Computed values

Formula & Space group & System & Theory & Remark & Result \\
\hline
orthorhombic magnesium metasilicate perovskite & - & Pt substitutional on Mg (Pt_Mg), 1-in-8 replacement & r2SCAN+D3(BJ) & - & ΔE_sub 9.46 eV \\
cubic boron nitride & - & missing N atom (v_N) & hybrid DFT (HSE06) & v_N can rearrange into a lower defect & total magnetisation (charge state +3) 0 μB; total magnetisation (charge state +2) 1 μB; total magnetisation (charge state +1) 0 μB; total magnetisation (charge state 0) 1 μB; total magnetisation (charge state -1) 0 μB \\
SrHfGeO5 & C2/c & at 600 K & DFT (r2SCAN) & - & 50% thermal conductivity accumulation frequency 80 cm-1; 90% thermal conductivity accumulation frequency 584 cm-1 \\
Sr2ScHfAs4 & P2/m & - & r2SCAN+rVV10 & - & second-order elastic constant C46 23.2 GPa \\
Ga4Se3S & P63mc & +1.2% biaxial strain in the (0001) plane & DD-r2SCANH & - & calculated smallest direct gap 2.040 eV \\
Ni3Ir3Ga2 & Pmmm & - & DFT (r2SCAN) & - & principal component of the electric field gradient at the gallium site -3.26 ×10²¹ V/m²; asymmetry parameter of the electric field gradient at Ga 0.09; size of the Ga NMR quadrupolar coupling CQ 13.5 MHz; position of the highest-frequency peak in the gallium NQR spectrum 6.74 MHz \\
CaCoGeSi2 & I4mm & - & PET-OMat-S (machine-learned potential) & - & lowest q = 0 optical phonon frequency ν_opt (minus sign if imaginary) 114.5 cm-1 \\
AgAlTeS & I2_12_12_1 & - & r2SCAN+SOC & - & thermopower of the undoped material at 900 K assuming DOS-proportional scattering -818 μV/K \\
C16H18ClNO3 & P-1 & - & r2SCAN+rVV10 & - & formation energy relative to the convex hull 194 meV/atom; cohesive energy (E_coh) 4.84 eV/atom; mass per unit volume 1.39 g cm⁻³ \\
MgZrN2 & R-3m & S substitutional on N (S_N) & r2SCAN with HSE06 band edges & further charges may be stable & E_CBM - E(0/+) 0.00 eV \\
BeZnSi2As4 & I-4 & missing Zn atom (v_Zn) & r2SCAN with HSE06 band edges & further charges may be stable & E(-/2+) - E_VBM 0.12 eV; E_CBM - E(-/2+) 1.64 eV; E(2-/-) - E_VBM 0.20 eV; E_CBM - E(2-/-) 1.56 eV \\
AlNiCu4 & P4/mmm & - & hybrid DFT (HSE06) & - & formation energy from the elements -0.03 eV/atom \\
Sr3HfFeRuO9 & P3m1 & - & DFT (r2SCAN) & - & electronic density of states near the Fermi level (within about 0.4 eV) 0.186 states/eV per atom; degree of spin polarisation around EF -94.52 %; highest spin magnetic moment among all atomic sites 1.639 μB \\
Ti2Ir5GaB2 & P4/mbm & - & DFT (r2SCAN) & - & average QTAIM charge of Ti 1.62 e; average QTAIM charge of Ir -0.83 e; average QTAIM charge of Ga 0.71 e; average QTAIM charge of B 0.10 e \\
VMnB4 & I-4m2 & - & DFT (r2SCAN) & - & imaginary dielectric function ε2 (interband only) at 3 eV 13; imaginary dielectric function ε2 (interband only) at 5 eV 9.1 \\
Ge2Se3S & Cm & - & r2SCAN+SOC & - & thermopower of the undoped material at 900 K assuming DOS-proportional scattering -780 μV/K \\
Ta2PtSn3 & P2/m & - & DFT (r2SCAN) & - & formation energy from the elements -0.14 eV/atom \\
CsBa2SnS4Cl & I4/mcm & - & r2SCAN+rVV10 & - & isochoric specific heat capacity (298 K) 0.307 J/(g K) \\
Mg3HgS4 & Pmn21 & Hg on S's site, site 2a at 0 0.84 0.11 & r2SCAN with HSE06 band edges & further charges may be stable & E(0/2+) - E_VBM 1.93 eV; E_CBM - E(0/2+) 1.29 eV; E(2-/0) - E_VBM 3.07 eV; E_CBM - E(2-/0) 0.15 eV \\
VW3CN3 & Amm2 & using the NbW3CN3 cell parameters & DFT (r2SCAN) & - & electron-phonon coupling constant λ 0.600; mean free path le of conduction electrons at 300 K 4.356 nm \\
InMoO4F & C2/m & - & DFT (r2SCAN) & - & NN Mo–O separation 1.76 Å; NN In–F separation 2.10 Å \\
Au2Al2Se3S & Pm & - & r2SCAN+D3(BJ) & - & electron effective mass 0.48 m0 \\
KNpTeSe & R3m & - & r2SCAN+rVV10 & - & μ_0M_s 0.35 T \\
FeIr3 & Pm-3m & using the UIr3 cell parameters & hybrid DFT (HSE06) & - & elastic stiffness c44 116.3 GPa; highest spin magnetic moment among all atomic sites 3.805 μB; Poisson's ratio from the Hill-averaged bulk and shear moduli 0.256; polycrystalline longitudinal sound velocity 3.944 km/s; polycrystalline transverse sound velocity 2.259 km/s; θD^el 296.6 K \\